Computed values

According to HSE06, Nb on Ti's site in ilmenite-type TiSnO3 (space group R-3) has a trap level E_t − E_v (0/+) of 1.18 eV, a trap depth E_c − E_t (0/+) of 0.71 eV, a trap level E_t − E_v (-/0) of 1.51 eV and a trap depth E_c − E_t (-/0) of 0.38 eV. According to r2SCAN, ZnInGaTe2Se2 (space group P1) (remark: signs depend on the cell's orientation) has a d14 (SHG) of 60.8 pm/V, a d12 (SHG) of -10.5 pm/V, a d23 (SHG) of 7.87 pm/V, a d16 (SHG) of -6.67 pm/V, a d22 (SHG) of 5.96 pm/V and a d11 (SHG) of 5.08 pm/V.